DFT results

ScRuGe in P-62m, #189 / r²SCAN / unscreened plasma energy of the conduction electrons: 2.86 eV / minimum unscreened plasma energy over polarizations: 0.66 eV / energy of the lowest plasmon mode: 19.19 eV / solar absorptance α<sub>s</sub> (opaque): 46 % / luminous transmittance of a 10 nm thick film: 26 % / width of the hyperbolic region: 0.26 eV
YSc<sub>3</sub>Pt<sub>2</sub> in Pmc2<sub>1</sub>, #26 / r²SCAN / unscreened plasma energy of the conduction electrons: 1.90 eV / minimum unscreened plasma energy over polarizations: 1.56 eV / energy of the lowest plasmon mode: 12.93 eV / Q<sub>LSP</sub> (−ε′/ε″) at 633 nm: 0.02 / solar absorptance α<sub>s</sub> (opaque): 49 % / luminous transmittance of a 10 nm thick film: 31 %
La<sub>3</sub>Ir<sub>2</sub>In<sub>3</sub> in C2/m, #12 / r²SCAN / unscreened plasma energy of the conduction electrons: 3.09 eV / minimum unscreened plasma energy over polarizations: 2.74 eV / energy of the lowest plasmon mode: 12.05 eV / Q<sub>LSP</sub> (−ε′/ε″) at 633 nm: 0.04 / solar absorptance α<sub>s</sub> (opaque): 45 % / luminous transmittance of a 10 nm thick film: 26 %
Ca<sub>2</sub>MgAg<sub>3</sub> in P6<sub>3</sub>/mmc, #194 / r²SCAN / unscreened plasma energy of the conduction electrons: 4.80 eV / minimum unscreened plasma energy over polarizations: 4.72 eV / energy of the lowest plasmon mode: 4.03 eV / width of the transparent region above the plasmon frequency: 0.00 eV / Q<sub>LSP</sub> (−ε′/ε″) at 633 nm: 2.6 / solar absorptance α<sub>s</sub> (opaque): 18 %
GaBi in P21/m / r2SCAN+rVV10 / unscreened plasma energy of the conduction electrons: 8.64 eV / minimum unscreened plasma energy over polarizations: 4.92 eV / energy of the lowest plasmon mode: 13.67 eV / Q<sub>LSP</sub> (−ε′/ε″) at 633 nm: 1.2 / solar absorptance α<sub>s</sub> (opaque): 16 % / luminous transmittance of a 10 nm thick film: 14 %
MgCo4B4 in P42/nmc / r²SCAN / unscreened plasma energy of the conduction electrons: 3.19 eV / energy of the lowest plasmon mode: 21.07 eV / Q<sub>LSP</sub> (−ε′/ε″) at 633 nm: 0.01 / solar absorptance α<sub>s</sub> (opaque): 43 % / luminous transmittance of a 10 nm thick film: 20 % / width of the hyperbolic region: 0.00 eV
CaCu<sub>4</sub>Si<sub>2</sub> in Cmmm, #65 / r²SCAN / unscreened plasma energy of the conduction electrons: 6.56 eV / minimum unscreened plasma energy over polarizations: 6.27 eV / energy of the lowest plasmon mode: 14.77 eV / Q<sub>LSP</sub> (−ε′/ε″) at 633 nm: 0.70 / solar absorptance α<sub>s</sub> (opaque): 35 % / luminous transmittance of a 10 nm thick film: 45 %
La<sub>2</sub>IrGa<sub>7</sub> in P-4m2, #115 / r²SCAN / unscreened plasma energy of the conduction electrons: 3.26 eV / minimum unscreened plasma energy over polarizations: 2.25 eV / energy of the lowest plasmon mode: 13.87 eV / Q<sub>LSP</sub> (−ε′/ε″) at 633 nm: 0.14 / solar absorptance α<sub>s</sub> (opaque): 39 % / luminous transmittance of a 10 nm thick film: 16 %
Au<sub>8</sub>Al<sub>2</sub>Si in Immm, #71 / r²SCAN / unscreened plasma energy of the conduction electrons: 6.24 eV / minimum unscreened plasma energy over polarizations: 5.41 eV / energy of the lowest plasmon mode: 12.52 eV / Q<sub>LSP</sub> (−ε′/ε″) at 633 nm: 0.58 / solar absorptance α<sub>s</sub> (opaque): 28 % / luminous transmittance of a 10 nm thick film: 24 %
Cu<sub>12</sub>Al<sub>3</sub>Ge in P4/mmm, #123 / r²SCAN / unscreened plasma energy of the conduction electrons: 7.69 eV / minimum unscreened plasma energy over polarizations: 7.28 eV / energy of the lowest plasmon mode: 16.90 eV / Q<sub>LSP</sub> (−ε′/ε″) at 633 nm: 2.1 / solar absorptance α<sub>s</sub> (opaque): 23 % / luminous transmittance of a 10 nm thick film: 45 %
Au<sub>2</sub>ZnGa<sub>2</sub> in P6<sub>3</sub>/mmc, #194 / r²SCAN / unscreened plasma energy of the conduction electrons: 6.64 eV / minimum unscreened plasma energy over polarizations: 5.61 eV / energy of the lowest plasmon mode: 10.97 eV / Q<sub>LSP</sub> (−ε′/ε″) at 633 nm: 0.55 / solar absorptance α<sub>s</sub> (opaque): 27 % / luminous transmittance of a 10 nm thick film: 21 %
ZrRh<sub>2</sub> in Pnma, #62 / r²SCAN / unscreened plasma energy of the conduction electrons: 2.47 eV / minimum unscreened plasma energy over polarizations: 2.16 eV / energy of the lowest plasmon mode: 10.33 eV / solar absorptance α<sub>s</sub> (opaque): 42 % / luminous transmittance of a 10 nm thick film: 20 % / width of the hyperbolic region: 0.00 eV
ScHf4C3N2 in R-3m / r²SCAN / unscreened plasma energy of the conduction electrons: 4.22 eV / minimum unscreened plasma energy over polarizations: 3.10 eV / energy of the lowest plasmon mode: 1.23 eV / width of the transparent region above the plasmon frequency: 0.00 eV / solar absorptance α<sub>s</sub> (opaque): 58 % / luminous transmittance of a 10 nm thick film: 44 %
Y<sub>4</sub>GeTeS<sub>2</sub> in P2/m, #10 / r²SCAN / unscreened plasma energy of the conduction electrons: 3.66 eV / minimum unscreened plasma energy over polarizations: 3.03 eV / energy of the lowest plasmon mode: 16.89 eV / solar absorptance α<sub>s</sub> (opaque): 59 % / luminous transmittance of a 10 nm thick film: 50 % / width of the hyperbolic region: 0.00 eV
Ni<sub>2</sub>RhPt in I4/mmm, #139 / r²SCAN / unscreened plasma energy of the conduction electrons: 6.74 eV / minimum unscreened plasma energy over polarizations: 6.32 eV / Q<sub>LSP</sub> (−ε′/ε″) at 633 nm: 0.70 / solar absorptance α<sub>s</sub> (opaque): 25 % / luminous transmittance of a 10 nm thick film: 17 % / width of the hyperbolic region: 0.00 eV
Cu2Ag2Au7 in Imm2 / r²SCAN / unscreened plasma energy of the conduction electrons: 6.77 eV / minimum unscreened plasma energy over polarizations: 6.60 eV / Q<sub>LSP</sub> (−ε′/ε″) at 633 nm: 1.5 / solar absorptance α<sub>s</sub> (opaque): 22 % / luminous transmittance of a 10 nm thick film: 42 % / width of the hyperbolic region: 0.00 eV
TiNb<sub>3</sub>Ga<sub>2</sub>C<sub>2</sub> in P3m1, #156 / r²SCAN / unscreened plasma energy of the conduction electrons: 3.50 eV / minimum unscreened plasma energy over polarizations: 2.28 eV / energy of the lowest plasmon mode: 19.49 eV / solar absorptance α<sub>s</sub> (opaque): 47 % / luminous transmittance of a 10 nm thick film: 24 % / width of the hyperbolic region: 0.00 eV
Mg6AgAu in P-6m2 / r²SCAN / unscreened plasma energy of the conduction electrons: 7.00 eV / minimum unscreened plasma energy over polarizations: 6.92 eV / energy of the lowest plasmon mode: 10.86 eV / Q<sub>LSP</sub> (−ε′/ε″) at 633 nm: 1.9 / solar absorptance α<sub>s</sub> (opaque): 19 % / luminous transmittance of a 10 nm thick film: 28 %
Sc<sub>2</sub>MgFeC in P4/mmm, #123 / r²SCAN / unscreened plasma energy of the conduction electrons: 2.14 eV / minimum unscreened plasma energy over polarizations: 2.03 eV / energy of the lowest plasmon mode: 14.19 eV / solar absorptance α<sub>s</sub> (opaque): 49 % / luminous transmittance of a 10 nm thick film: 31 % / width of the hyperbolic region: 0.00 eV
Fe<sub>5</sub>Co<sub>3</sub> in P4/mmm, #123 / r²SCAN / unscreened plasma energy of the conduction electrons: 6.70 eV / minimum unscreened plasma energy over polarizations: 6.53 eV / energy of the lowest plasmon mode: 6.91 eV / Q<sub>LSP</sub> (−ε′/ε″) at 633 nm: 0.10 / solar absorptance α<sub>s</sub> (opaque): 38 % / luminous transmittance of a 10 nm thick film: 26 %
Zn<sub>2</sub>InGa<sub>2</sub> in I4/mmm, #139 / r²SCAN / unscreened plasma energy of the conduction electrons: 8.59 eV / minimum unscreened plasma energy over polarizations: 6.13 eV / energy of the lowest plasmon mode: 12.49 eV / Q<sub>LSP</sub> (−ε′/ε″) at 633 nm: 1.3 / solar absorptance α<sub>s</sub> (opaque): 17 % / luminous transmittance of a 10 nm thick film: 9 %
Sr<sub>2</sub>Pt<sub>4</sub>AgSi<sub>3</sub> in P-4m2, #115 / r²SCAN / unscreened plasma energy of the conduction electrons: 4.47 eV / minimum unscreened plasma energy over polarizations: 3.28 eV / energy of the lowest plasmon mode: 14.20 eV / Q<sub>LSP</sub> (−ε′/ε″) at 633 nm: 0.62 / solar absorptance α<sub>s</sub> (opaque): 38 % / luminous transmittance of a 10 nm thick film: 38 %
LiLaPdGe<sub>2</sub> in I-4m2, #119 / r²SCAN / unscreened plasma energy of the conduction electrons: 4.69 eV / minimum unscreened plasma energy over polarizations: 4.27 eV / energy of the lowest plasmon mode: 13.99 eV / solar absorptance α<sub>s</sub> (opaque): 48 % / luminous transmittance of a 10 nm thick film: 35 % / width of the hyperbolic region: 0.00 eV
LaCu<sub>2</sub>Ag in R-3m, #166 / r²SCAN / unscreened plasma energy of the conduction electrons: 4.53 eV / minimum unscreened plasma energy over polarizations: 2.95 eV / energy of the lowest plasmon mode: 9.94 eV / Q<sub>LSP</sub> (−ε′/ε″) at 633 nm: 0.43 / solar absorptance α<sub>s</sub> (opaque): 39 % / luminous transmittance of a 10 nm thick film: 38 %